Computed values

Ba4Al (#87) / PET-OMAD-S (machine-learned potential) / conventional cell volume (10 atoms) 478.3 Å³
MnTaW6Se16 (#38) / r2SCAN+rVV10 / volume of the unit cell 996.0 Å³ / number of formula units Z 2
CdMg7S5Se3 (#156) / N12 / unit cell volume 377.3 Å³ / number of atoms in the cell 16
Sr2TiSnO6 (Fm-3m) / DFT-LDA / volume of the unit cell (Z = 4) 491.2 Å³ / volume per atom 12.28 Å³